Computed values

SrTiO3 in R3m | r2SCAN | cell volume V (hexagonal axes): 180.0 Å³ | number of atoms in the cell: 15
Cu2NbN2Br in P-6m2 | LDA | unit-cell volume (Z = 1): 75.01 Å³
rhombohedral nickel subsulfide | HISS | volume of the unit cell (hexagonal axes): 194.9 Å³ | number of atoms in the cell: 15
Pd3Zr in #166 | r2SCAN | volume of the unit cell (hexagonal axes, 36 atoms): 576.4 Å³
Sn2Ag2Sr in #139 | r2SCAN | volume of the unit cell: 257.2 Å³ | number of formula units Z: 2
CuErO2 in #166 | r2SCAN | cell volume V (hexagonal axes): 177.5 Å³ | number of formula units Z: 3
La2TcO5 in P21/c | HSE06 | unit cell volume: 422.4 Å³ | number of atoms in the cell: 32
Mn4CoN5 in #87 | r2SCAN | cell volume V (Z = 2): 177.4 Å³
Au3Nb in #59 | r2SCAN | conventional cell volume: 139.0 Å³ | number of atoms in the cell: 8 | volume per atom: 17.37 Å³
body-centered cubic cobalt | r2SCAN | volume of the conventional unit cell (2 atoms): 22.07 Å³
Fe2MnSe4 in #23 | r2SCAN | unit cell volume: 357.7 Å³ | number of atoms in the cell: 14 | volume per atom: 25.55 Å³
PtK2S2 in #71 | LDA | unit cell volume (Z = 2): 225.6 Å³ | volume per atom: 22.56 Å³